Simulation summary

When AuCl3 in P2_1/c, no. 14 is calculated with r2SCAN+rVV10, the median energy of the optical transitions is 4.475 eV.

When CsInBiH in P3m1, no. 156 ((0001) biaxial strain, ε = -1%) is calculated with GGA-PBEsol, the median energy of the optical transitions is 2.319 eV, the energy relative to the unstrained cell is 1.297 meV/atom and the mean in-plane stress, positive in tension is -0.578 GPa.